Simulation summary

Cd2SeS (P3m1)
functional: r2SCAN+rVV10
Cd RMS displacement per axis at 0 K: 0.048 Å
Se RMS displacement per axis at 0 K: 0.046 Å
S RMS displacement per axis at 0 K: 0.054 Å

trigonal Cs3Ca2MgCl9 (No. 164)
functional: r2SCAN+rVV10
Cs RMS displacement per axis at 0 K: 0.051 Å
Ca RMS displacement per axis at 0 K: 0.051 Å
Mg RMS displacement per axis at 0 K: 0.059 Å
Cl RMS displacement per axis at 0 K: 0.067 Å